{"compound": "BaY2Zn3", "space_group": "P4/mmm", "method": "r²SCAN", "interband contribution to ε2 at 0.5 eV": 68, "interband contribution to ε2 at 0.75 eV": 32, "interband contribution to ε2 at 1 eV": 21, "interband contribution to ε2 at 1.25 eV": 20, "interband contribution to ε2 at 1.5 eV": 17, "interband contribution to ε2 at 2 eV": 17}
{"compound": "Ba3Pd2Au2Ge4", "space_group": "Immm, no. 71", "method": "r²SCAN", "interband contribution to ε2 at 0.5 eV": 38, "interband contribution to ε2 at 0.75 eV": 17, "interband contribution to ε2 at 1 eV": 18, "interband contribution to ε2 at 1.25 eV": 31, "interband contribution to ε2 at 1.5 eV": 26, "interband contribution to ε2 at 2 eV": 9.2}
{"compound": "Sr2Pd5Zn4", "space_group": "Fmmm, no. 69", "method": "r²SCAN", "interband contribution to ε2 at 3 eV": 8.3, "interband contribution to ε2 at 5 eV": 4.0}
{"compound": "HgBiAs", "space_group": "Cmcm, no. 63", "method": "r2SCAN+rVV10", "interband contribution to ε2 at 0.5 eV": 81, "interband contribution to ε2 at 0.75 eV": 122, "interband contribution to ε2 at 1 eV": 101, "interband contribution to ε2 at 1.25 eV": 51, "interband contribution to ε2 at 1.5 eV": 55, "interband contribution to ε2 at 2 eV": 23}
{"compound": "SrGa", "space_group": "P-1, no. 2", "method": "r²SCAN", "interband contribution to ε2 at 0.5 eV": 32, "interband contribution to ε2 at 0.75 eV": 23, "interband contribution to ε2 at 1 eV": 20, "interband contribution to ε2 at 1.25 eV": 19, "interband contribution to ε2 at 1.5 eV": 21, "interband contribution to ε2 at 2 eV": 18}
{"compound": "SrIr2CuGa4", "space_group": "R-3m", "method": "r²SCAN", "interband contribution to ε2 at 3 eV": 9.1, "interband contribution to ε2 at 5 eV": 6.3}
{"compound": "NiRh4Ga3", "space_group": "R-3m", "method": "r²SCAN", "interband contribution to ε2 at 3 eV": 13, "interband contribution to ε2 at 5 eV": 5.5}
{"compound": "MnFeIrSi", "space_group": "F-43m, no. 216", "method": "r²SCAN", "interband contribution to ε2 at 3 eV": 20, "interband contribution to ε2 at 5 eV": 11}